{"formula": "Ba3ZrAl2O9", "sg": "P-3m1, #164", "xc": "DFT (PBEsol)", "volume of the conventional unit cell (15 atoms) [Å³]": 190.4, "volume per atom [Å³]": 12.69}
{"formula": "YLu3S8", "sg": "P1, #1", "xc": "vdW-DF2", "unit-cell volume [Å³]": 283.6, "number of formula units Z": 1}
{"formula": "Zr2TiCu", "sg": "P4/mmm, #123", "xc": "PET-MAD-S 1.6 (machine-learned potential)", "unit-cell volume [Å³]": 75.45, "number of formula units Z": 1}
{"formula": "Ba2Pb2Ti3O10", "sg": "Fmm2, #42", "xc": "DFT (r2SCAN)", "unit cell volume [Å³]": 932.3, "number of formula units Z": 4}
{"formula": "CdSn2S3", "sg": "Cmmm, #65", "xc": "rev-vdW-DF2", "cell volume V [Å³]": 555.1, "number of formula units Z": 4}
{"formula": "Sc2IrH2", "sg": "I4/mmm, #139", "xc": "DFT (r2SCAN)", "cell volume (10 atoms) [Å³]": 119.7}
{"formula": "KTl2Bi", "sg": "Fm-3m, #225", "xc": "PET-MAD-S 1.6 (machine-learned potential)", "unit cell volume (16 atoms) [Å³]": 535.1}
{"formula": "GaAlO3", "sg": "C2/c, #15", "xc": "hybrid DFT (HSE06)", "cell volume V (40 atoms) [Å³]": 391.6}